DFT results

hybrid DFT (HSE06) gives monoclinic VTaCa₂O₆ (P2₁/c, No. 14) a unit cell volume of 232.6 Å³, a number of atoms in the cell of 20 and a volume per atom of 11.63 Å³.
DFT-PBEsol predicts that orthorhombic Cd₆Pb₂Se₄Te₃S (Fmm2, No. 42) has a unit cell volume of 2067 Å³ and a number of atoms in the cell of 64.
DFT (r2SCAN) gives BaMgAg2In2 (P-3m1) a unit cell volume (Z = 1) of 159.8 Å³ and a volume per atom of 26.63 Å³.
DFT-PBE predicts that rhombohedral C₂GeSi (R3m, No. 160) has a conventional cell volume (hexagonal axes) of 136.4 Å³ and a number of atoms in the cell of 12.
DFT (r2SCAN) gives Co2GaGe2 (P-3m1) a cell volume V of 67.15 Å³ and a number of formula units Z of 1.
rigid-ion Morse (force field) predicts that rhombohedral Sc₄Sr₃O₉ (R3, No. 146) (remark: doubtful) has a unit cell volume (hexagonal axes, Z = 3) of 669.6 Å³.
PET-OMat-S+D3(BJ) (machine-learned potential) gives GeSi2O6 (C222) a volume of the unit cell of 264.5 Å³, a number of atoms in the cell of 18 and a volume per atom of 14.69 Å³.
DFT (r2SCAN) gives pirquitasite (silver zinc tin sulfide) (I4̄, No. 82) a unit cell volume (16 atoms) of 367.7 Å³ and a volume per atom of 22.98 Å³.
r2SCAN+rVV10 gives TlSbTe2 (R-3m) a unit cell volume (hexagonal axes, Z = 3) of 401.4 Å³.
DFT (r2SCAN) predicts that Mg (Im-3m) has a unit cell volume of 44.78 Å³ and a number of atoms in the cell of 2.
DFT (r2SCAN) predicts that triclinic Pd₃SnTe₂Se₆ (P1, No. 1) has a cell volume V of 276.8 Å³, a number of formula units Z of 1 and a volume per atom of 23.06 Å³.
PET-OMAD-S (machine-learned potential) predicts that SiWO4 (Cmmm) has a unit cell volume (12 atoms) of 112.6 Å³.